{"compound": "Rb2Cu(CO3)2", "space_group": "Fdd2, #43", "method": "r2SCAN+U", "energy above hull (E_hull) [meV atom⁻¹]": 0.0, "mass density [g/cm3]": 3.46}
{"compound": "Rh6AuGa5", "space_group": "Cmmm, #65", "method": "r2SCAN", "atomic volume [Å³ per atom]": 13.9}
{"compound": "Bi4GeS7", "space_group": "Cm, #8", "method": "r2SCAN with spin–orbit coupling", "remark": "The undoped crystal's own electrons and holes change the coefficient by 10 μV/K or more up to 10¹⁹ per cm³ at 600 K and up to 10²⁰ at 900 K, and the second set's often at heavier doping and lower temperature too. Those values, of which some even have their sign reversed, hang on the gap, and on giving electrons and holes the same relaxation time. r2SCAN usually makes a gap too narrow. HSE06 gives these bands a gap of 0.56 eV", "Seebeck coeff. (intrinsic, 3rd most conductive direction, 300 K) [μV K⁻¹]": 46, "Seebeck coeff. (intrinsic, 3rd most conductive direction, 600 K) [μV K⁻¹]": 136, "Seebeck coeff. (intrinsic, 3rd most conductive direction, 900 K) [μV K⁻¹]": 140}
{"compound": "Mo3B2", "space_group": "P4/mbm, #127", "method": "r2SCAN+rVV10", "calculated bandgap [eV]": 0.00}
{"compound": "Y4Cu3Bi8", "space_group": "P-4m2, #115", "method": "r2SCAN+rVV10", "calculated band gap including spin-orbit coupling [eV]": 0.00}
{"compound": "strontium tetrafluoroborate", "space_group": "P-3m1, #164", "method": "HSE06", "optical permittivity ε_opt": 1.86, "index of refraction": 1.37, "linear birefringence": 0.012, "reflectivity below the band gap": 0.024, "electronic polarizability volume [Å³ per formula unit]": 7.32}
{"compound": "Sc6PtAs2S3", "space_group": "C2/m, #12", "method": "r2SCAN", "nearest-neighbour bond length d(Sc–S) [Å]": 2.63, "nearest-neighbour bond length d(Sc–As) [Å]": 2.67, "nearest-neighbour bond length d(Sc–Pt) [Å]": 2.67}
{"compound": "CsPbAsCl6", "space_group": "P312, #149", "method": "r2SCAN+rVV10", "normalized first moment of the occupied As 4s projected density of states about the VBM [eV]": -8.84, "number of electrons in occupied 4p states per As atom": 2.2, "number of electrons in occupied 3p states per Cl atom": 5.5, "normalized first moment of the occupied Cl 3p projected density of states about the VBM [eV]": -1.83}
{"compound": "brannerite-type zinc metavanadate", "system": "N_O center, Wyck. 4i, x/a = 0.31, y/b = 0, z/c = 0.43", "method": "HSE06", "remark": "further charges may be stable", "E(+3/+2) - E_VBM [eV]": 1.42, "E_CBM - E(+3/+2) [eV]": 2.57, "E(+2/+1) - E_VBM [eV]": 1.91, "E_CBM - E(+2/+1) [eV]": 2.08, "E(+1/-1) - E_VBM [eV]": 2.19, "E_CBM - E(+1/-1) [eV]": 1.79}
{"compound": "yttrium orthoaluminate", "space_group": "Ia-3, #206", "method": "an estimate of Ce³⁺'s light (r2SCAN+U ΔSCF and a learned potential's force constants)", "estimated Stokes shift of the Ce³⁺ emission [eV]": 0.28}
{"compound": "O1-nickel dioxide", "space_group": "P-3m1, #164", "system": "strained +3% in shear between [11-20] and [0001]", "method": "MACE-MPA-0+D3(BJ) (machine-learned potential)", "remark": "doubtful: it relaxed to a cell whose proportions differ from the given one's by over 8%", "total energy per atom referenced to zero strain [meV atom⁻¹]": 1.565, "shear stress [GPa]": 1.367}
{"compound": "MgTi5Mn4", "space_group": "P4/mmm, #123", "method": "r2SCAN", "spectral reflectance R(λ) at 450 nm [%]": 52, "spectral reflectance R(λ) at 550 nm [%]": 53, "spectral reflectance R(λ) at 633 nm [%]": 53, "spectral reflectance R(λ) at 650 nm [%]": 52}
{"compound": "La2Au4GeBi", "space_group": "P-3m1, #164", "method": "r2SCAN", "number of electrons in occupied 5d states per La atom": 2.1, "normalized first moment of the occupied La 5d projected density of states about EF [eV]": -2.74, "number of electrons in occupied 4f states per La atom": 0.2, "normalized first moment of the occupied La 4f projected density of states about EF [eV]": -2.44, "number of electrons in occupied 5d states per Au atom": 9.6, "normalized first moment of the occupied Au 5d projected density of states about EF [eV]": -4.58}
{"compound": "tausonite (strontium titanate)", "system": "O_i center", "method": "HSE06", "remark": "further charges may be stable; The perfect crystal gains by a distortion that a defect or a carrier set off in another calculation, so it is probably unstable at 0 K, and these numbers are for the undistorted form", "E(0/-2) - E_VBM [eV]": 2.21, "E_CBM - E(0/-2) [eV]": 1.13}
{"compound": "MgIrZn", "space_group": "Imma, #74", "method": "r2SCAN", "C44 [GPa]": 89.6, "C55 [GPa]": 80.4, "C66 [GPa]": 50.9}
{"compound": "C25H20Cl4O8S4Si", "space_group": "I-4, #82", "method": "r2SCAN+rVV10", "conduction-band effective mass [m₀]": 31.00}
{"compound": "BaCu3O4", "space_group": "Cmmm, #65", "system": "In_Cu center (site 2 of 2), 1/12 substitution", "method": "PBEsol", "DOS near EF (about ±0.4 eV) [states/eV per atom]": 0.293, "net spin magnetic moment per cell [μ_B]": 0.044, "max. atomic spin moment ms [μ_B]": 0.381}
{"compound": "Hf4Co7Ge6", "space_group": "Im-3m, #229", "method": "r2SCAN", "total spin mag. moment incl. SO coupling [μB per formula unit]": 0.97}
{"compound": "WCo", "space_group": "Pmma, #51", "method": "RPA@r2SCAN", "ΔEf [eV atom⁻¹]": 0.15}
{"compound": "Y2NbIr4Ga3", "space_group": "P-4m2, #115", "method": "r2SCAN", "C11 [GPa]": 183, "C12 [GPa]": 123, "C13 [GPa]": 138, "C33 [GPa]": 228, "C66 [GPa]": 66.0}
{"compound": "Cd3BeTe4", "space_group": "P-43m, #215", "system": "V_Te center, in the growth limit that most favours this defect", "method": "r2SCAN+rVV10 with HSE06 band edges", "formation energy with the Fermi level at midgap [eV]": 1.50}
{"compound": "Rb2Np3IrO12", "space_group": "R-3m, #166", "method": "r2SCAN", "atomic volume [Å³ per atom]": 17.4}
{"compound": "K3NbSe4", "space_group": "Pnma, #62", "system": "H_i center", "method": "HSE06", "remark": "further charges may be stable", "E(+1/-1) - E_VBM [eV]": 1.69, "E_CBM - E(+1/-1) [eV]": 0.96}
{"compound": "KNaRuBr6", "space_group": "P312, #149", "method": "r2SCAN+rVV10", "energy above hull (E_hull) [meV atom⁻¹]": 65, "cohesive energy Ec [eV atom⁻¹]": 2.95, "mass density [g/cm3]": 3.68}